Computed values

1. WMo₃S₅Se₃ [P3m1]: MACE-MPA-0+D3(BJ) (machine-learned potential) cell volume (12 atoms) 223.2 Å³
2. Al₃RhMg₂ [P6₃/mmc]: PBEsol cell volume (Z = 2) 199.6 Å³
3. NiSr₄O₅ [P3̄m1]: r2SCAN+U cell volume 175.2 Å³, number of atoms in the cell 10
4. PdCo2Ge2 [P4/mbm]: GAM cell volume 127.1 Å³, number of atoms in the cell 10